Crystal, Space group, Method, Result
Ga₂Al₃P₂Bi₃, R3m, PET-MAD-S 1.6 (machine-learned potential), cell volume (hexagonal axes) 810.9 Å³; number of atoms in the cell 30
Sc2ZrNiCu2AlGa2, Amm2, DFT-HSE06, unit cell volume (Z = 2) 292.2 Å³
NiHf₃S₆, P31m, DFT-r2SCAN, unit-cell volume (10 atoms) 199.5 Å³
TaNbN, P4/nmm, PET-MAD-S 1.6 (machine-learned potential), conventional cell volume (Z = 2) 78.21 Å³; volume per atom 13.03 Å³
ilmenite CdSnO3, R-3, rSCAN, "unit cell volume (hexagonal axes, Z = 6) 391.6 Å³"
Ga₂AlPAs₂, I-4m2, PET-OMAD-S (machine-learned potential), cell volume V 262.5 Å³; number of atoms in the cell 12; volume per atom 21.88 Å³
AgRh₃Ni₃Pt₂, Cm, DFT-r2SCAN, volume of the unit cell (18 atoms) 246.5 Å³
calcium zirconate, Pbam, DFT-r2SCAN, unit-cell volume 523.2 Å³; number of atoms in the cell 40
TlSn2SbS4, Cm, DFT-r2SCAN, conventional cell volume (Z = 2) 435.0 Å³
VWGe, P4/nmm, PET-OMat-S (machine-learned potential), cell volume V 93.63 Å³; number of formula units Z 2; volume per atom 15.61 Å³
CsKLiInCl₆, P3m1, TM, unit-cell volume 265.1 Å³; number of atoms in the cell 10; volume per atom 26.51 Å³
Nb₂RuAg₃, P6₃/mmc, DFT-PBEsol, unit cell volume (Z = 2) 201.1 Å³